Computed values

- K3Hg2 in Immm: r2SCAN formation energy per atom -0.19 eV/atom
- CuZn2P2O8 in P-1, (001) surface plane, 6.1 Å film: r2SCAN+D3(BJ) surface electron affinity 6.09 eV
- TlS3Cl in P-1: r2SCAN+rVV10 hole eff. mass (24° from bc-plane normal) 0.95 m0, effective hole mass 9° away from the [110] direction 1.8 m0, hole effective mass at 21 degrees from the direction perpendicular to the ab plane 2.9 m0
- hexagonal ZrNi3 (0001)/cubic ZrO2 (111): r2SCAN+rVV10 minimum atom–atom distance between film and substrate 1.97 Å, dipole-induced potential shift at the interface 0.67 eV
- C18H14FNO2 in P-1: r2SCAN+rVV10 electron effective mass at 8° from the a axis 4.0 m0, effective electron mass at 24° to the [011] direction 12 m0
- NiMnFeTe3 in P21/m: r2SCAN+rVV10 atomic volume 23.2 Å3/atom
- Ge5Se4S in C2/m, electrons: HSE06 with spin–orbit coupling S at carrier concentration 1e+18 cm⁻³ and T = 900 K 48 μV K⁻¹, S at carrier concentration 1e+19 cm⁻³ and T = 900 K -90 μV K⁻¹, S at carrier concentration 1e+20 cm⁻³ and T = 900 K -210 μV K⁻¹, S at carrier concentration 1e+21 cm⁻³ and T = 900 K -104 μV K⁻¹
- CrMoO4Cl in C2/m: r2SCAN+U magnetic moment 0.00 Bohr magnetons per atom
- V2Fe in P-3m1, at 5 GPa: HSE06 atomic volume 11.5 Å3/atom
- c-In2O3, carbon-tungsten pair (C(O)–W(In)): HSE06 (remark: C_O–W_In(+5) has rearranged away from the named sites; the host may rearrange around C_O–W_In(+5); C_O–W_In(+5) may not be converged; a level of C_O–W_In may be missing) total magnetic moment in charge state +5 0 μB
- Li3CrO4 in P2_12_12_1: r2SCAN+U chromium site moment 0.80 μB
- InGa7N8 in Cm: r2SCAN 1D u_rms(In) at 298 K 0.063 Å, 1D u_rms(Ga) at 298 K 0.059 Å, 1D u_rms(N) at 298 K 0.064 Å
- KLiSiP2 in C2/m: r2SCAN atomic volume 22.1 Å3/atom
- CsVSe2 in C2/c: PET-OMat-S (machine-learned potential) atomic volume 35.1 Å3/atom
- Sr2YSbO6 in R-3: r2SCAN zz component of the Sr electric-field-gradient tensor in its principal axis system 5.21 ×10²¹ V/m², EFG asymmetry parameter η at the Sr site 0.00, magnitude of C_Q(Sr) 38.4 MHz, highest pure quadrupole resonance frequency of strontium 6.40 MHz, zz component of the Y electric-field-gradient tensor in its principal axis system 3.10 ×10²¹ V/m², EFG asymmetry parameter η at the Y site 0.00
- RbKLi2Te2 in P4mm: r2SCAN+rVV10 electron DOS mass m_de 0.27 m0, effective conduction band density of states (300 K) 3.6e+18 cm^-3, energy difference between the first and second conduction bands 0.47 eV, m_h* 1.1 m0, hole DOS mass m_dh 3.5 m0, effective density of states in the valence band at room temperature 1.6e+20 cm^-3
- CuC2N3 in Cmcm, nitrogen vacancy defect (Vac(N)), site 4c at 0 0.28 0.25: r2SCAN+rVV10 with HSE06 band edges (+/0) defect level above the top of the valence band 1.78 eV, (+/0) defect level below the bottom of the conduction band 1.62 eV, (0/-) defect level above the top of the valence band 2.48 eV, (0/-) defect level below the bottom of the conduction band 0.93 eV
- Rb4Ge(P2S6)2 in C2/c: r2SCAN+rVV10 K_0 15 GPa
- Be2Zn4S2TeSe3 in C2: vdW-DF3-opt1 (remark: doubtful: it includes the strain energy of another functional's geometry) formation energy per atom -0.72 eV/atom
- SrAu2GaGe in P4/nmm: r2SCAN product of resistivity and electron mean free path along the least favourable axis 18.5 ×10⁻¹⁶ Ω m²
- non-crystalline Ga0.71Mg0.29O1.355: r2SCAN+rVV10 (remark: a learned potential made the glass; this method failed its lab check; its conductivities tend to be low) k_AF (T = 600 K) 1.13 W/m·K
- tetragonal LaC2 in I4/mmm: Meep, on r2SCAN wire-grid PER at 193 nm 33.2 dB, 193 nm transmittance as a wire-grid polarizer 29 %
- TaIr in Pmma: r2SCAN K_0 292 GPa
- BaCaPb in Pnma, holes: r2SCAN with spin–orbit coupling (remark: The undoped crystal's own electrons and holes change the coefficient by 10 μV/K or more up to 10¹⁹ per cm³ at 600 K and up to 10²⁰ at 900 K, and the second set's often at heavier doping and lower temperature too. Those values, of which some even have their sign reversed, hang on the gap, and on giving electrons and holes the same relaxation time. r2SCAN usually makes a gap too narrow) S at carrier concentration 1e+18 cm⁻³ and T = 300 K 541 μV K⁻¹, S at carrier concentration 1e+19 cm⁻³ and T = 300 K 351 μV K⁻¹, S at carrier concentration 1e+20 cm⁻³ and T = 300 K 160 μV K⁻¹, S at carrier concentration 1e+21 cm⁻³ and T = 300 K 33 μV K⁻¹
- Nb3Ni5Sb5 in C2, (100) surface plane, 13.8 Å film: LDA (remark: doubtful: it includes the strain energy of another functional's geometry) γ_surf 1.97 J/m²
- W2Ir2PtB5 in Imm2: r2SCAN product of resistivity and electron mean free path along the least favourable axis 31.7 ×10⁻¹⁶ Ω m²
- CoSF in P3m1: r2SCAN+rVV10 formation energy per atom -1.25 eV/atom
- Ca6AsN2Br3 in C2/m: r2SCAN zz component of the As electric-field-gradient tensor in its principal axis system 2.83 ×10²¹ V/m², EFG asymmetry parameter η at the As site 0.04, magnitude of C_Q(As) 21.3 MHz, highest pure quadrupole resonance frequency of arsenic 10.6 MHz, zz component of the N electric-field-gradient tensor in its principal axis system 1.04 ×10²¹ V/m², EFG asymmetry parameter η at the N site 0.03
- Ca5Mg3 in Cmmm: r2SCAN orbital-resolved DOS at E_F for Ca 3d (eV⁻¹ per Ca atom) 0.91
- NaCeP2O7 in Pnma: r2SCAN+U average Bader charge of Na 0.91 e, average Bader charge of Ce 2.33 e, average Bader charge of P 3.87 e, average Bader charge of O -1.57 e
- non-crystalline HfYOxNy (Hf:Y = 62:38, O:N = 59:41): r2SCAN+rVV10 (remark: a learned potential made the glass) mean Born effective charge of hafnium 4.57 e, mean Born effective charge of nitrogen -3.19 e, mean Born effective charge of oxygen -2.61 e, mean Born effective charge of yttrium 3.80 e
- BaSi6ON8 in Imm2: r2SCAN (remark: signs depend on the cell's orientation) r23 (electronic contribution) 0.26 pm/V, r42 (electronic contribution) 0.26 pm/V, r33 (electronic contribution) -0.36 pm/V